DFT results

Task: estimate the DFT-HSE06 result for Ti2GaGe3 in Amm2, no. 38 (biaxially strained by +0.8% in the (001) plane) (remark: doubtful: the k-mesh, or the interpolation on it, may be too coarse).
Answer: density of states within about 0.2 eV of the Fermi level 0.251 states/eV per atom

Task: estimate the AM05 result for ordered K2Au2Sn0.5Si0.5 in C2, no. 5.
Answer: density of states within about 0.2 eV of the Fermi level 0.253 states/eV per atom

Task: estimate the DFT-r2SCAN result for ZnLaPtAu in R3m, no. 160.
Answer: density of states within about 0.2 eV of the Fermi level 0.442 states/eV per atom, mean Fermi velocity 6.304 10⁵ m/s, Drude plasma energy (mean over directions) 5.006 eV, Drude plasma energy (in the basal plane) 5.514 eV, Drude plasma energy (along c) 3.792 eV and resistivity times mean free path, ρλ (mean over directions) 14.41 10⁻¹⁶ Ω m²

Q: What does r2SCAN+rVV10 give for WPtCu in I4mm?
A: The density of states within about 0.2 eV of the Fermi level is 0.430 states/eV per atom, the mean Fermi velocity is 5.144 10⁵ m/s, the Drude plasma energy (mean over directions) is 5.292 eV, the Drude plasma energy (in the basal plane) is 5.786 eV, the resistivity times mean free path, ρλ (mean over directions) is 11.31 10⁻¹⁶ Ω m² and the resistivity times mean free path, ρλ (in the basal plane) is 9.601 10⁻¹⁶ Ω m².

Task: estimate the r2SCAN+rVV10 result for SnTiMoSe6 in P3m1, no. 156.
Answer: density of states within about 0.2 eV of the Fermi level 0.255 states/eV per atom

Q: What does DFT-HSE06 give for a (10-10) film of Nb2IrAl3 (about 9 Å thick (on the ordered crystal's own axes), with Ga for the outermost Al)?
A: The density of states within about 0.2 eV of the Fermi level is 0.361 states/eV per atom.

Q: What does MS2 give for C54 TiSi2 in Fddd, no. 70 (biaxially strained by +1% in the (010) plane)?
A: The density of states within about 0.2 eV of the Fermi level is 0.359 states/eV per atom.

Task: estimate the DFT-HSE06 result for the (100) surface of Mn2Hg5 in P4/mbm, no. 127 (14.6 Å thick).
Answer: density of states within about 0.2 eV of the Fermi level 0.343 states/eV per atom, spin polarisation near the Fermi level -25.38 % and largest spin moment on one atom 4.526 μB

Q: What does DFT-r2SCAN give for AgPd in I4_1/amd, no. 141?
A: The density of states within about 0.2 eV of the Fermi level is 0.287 states/eV per atom, the Drude plasma energy (mean over directions) is 4.809 eV, the Drude plasma energy (in the basal plane) is 4.903 eV, the Drude plasma energy (along c) is 4.614 eV, the resistivity times mean free path, ρλ (mean over directions) is 17.51 10⁻¹⁶ Ω m² and the resistivity times mean free path, ρλ (in the basal plane) is 17.35 10⁻¹⁶ Ω m².

Task: estimate the DFT (LDA) result for the (0001) surface of Ag4CuS2 in R-3m, no. 166 (21.3 Å thick).
Answer: density of states within about 0.2 eV of the Fermi level 0.390 states/eV per atom

Q: What does DFT-r2SCAN give for PdAgNiSn2 in P3m1, no. 156?
A: The density of states within about 0.2 eV of the Fermi level is 0.316 states/eV per atom.

Q: What does SG4 give for Rh3In in Pm-3m, no. 221 (at the lattice parameters of Pt3In)?
A: The density of states within about 0.2 eV of the Fermi level is 1.286 states/eV per atom and the mean Fermi velocity is 2.701 10⁵ m/s.

Task: estimate the DFT-PBEsol result for the (11-20) surface of ordered Hf0.5Zr0.5As0.5P0.5 in P-6m2, no. 187 (3.7 Å thick).
Answer: density of states within about 0.2 eV of the Fermi level 0.477 states/eV per atom

Task: estimate the revTPSS result for Nb2GaC MAX phase.
Answer: density of states within about 0.2 eV of the Fermi level 0.426 states/eV per atom

Q: What does DFT-PBEsol give for the (110) surface of ScZrRuIr in F-43m, no. 216 (4.5 Å thick)?
A: The density of states within about 0.2 eV of the Fermi level is 0.467 states/eV per atom.

Task: estimate the optB88-vdW result for the (100) surface of MgTi2Pt2 in P4/mbm (3.8 Å film).
Answer: density of states within about 0.2 eV of the Fermi level 1.441 states/eV per atom

Q: What does LAK give for Mn5Fe in P-62m, no. 189?
A: The density of states within about 0.2 eV of the Fermi level is 1.178 states/eV per atom.

Q: What does DFT-PBEsol give for AlPbSb in P-3m1?
A: The density of states within about 0.2 eV of the Fermi level is 0.183 states/eV per atom.

Q: What does MS-B86bl give for Cu2In in Cmcm, no. 63?
A: The density of states within about 0.2 eV of the Fermi level is 0.281 states/eV per atom.

Task: estimate the DFT-PBEsol result for NaRuBiSbO6 in R3, no. 146 (biaxially strained by -1.2% in the (0001) plane).
Answer: density of states within about 0.2 eV of the Fermi level 0.444 states/eV per atom, spin polarisation near the Fermi level -95.76 %, largest spin moment on one atom 0.783 μB, energy relative to the unstrained cell 2.843 meV/atom and mean in-plane stress, positive in tension -2.740 GPa

Q: What does DFT-r2SCAN give for Sn in Pm-3m, no. 221?
A: The density of states within about 0.2 eV of the Fermi level is 0.546 states/eV per atom and the mean Fermi velocity is 13.63 10⁵ m/s.

Task: estimate the DFT-HSE06 result for Mg4LaAl3 in P4/mmm.
Answer: density of states within about 0.2 eV of the Fermi level 0.334 states/eV per atom

Q: What does DFT-r2SCAN give for AgAuSn8 in C222, no. 21 (biaxially strained by -2% in the (100) plane)?
A: The density of states within about 0.2 eV of the Fermi level is 0.448 states/eV per atom and the mean in-plane stress, positive in tension is -1.309 GPa.

Q: What does PBEsol+SOC give for the (100) surface of MnAl in Pmma, no. 51 (8.5 Å thick)?
A: The density of states within about 0.2 eV of the Fermi level is 0.795 states/eV per atom, the largest spin moment on one atom is 2.684 μB and the largest orbital moment on one atom, in size is 0.022 μB.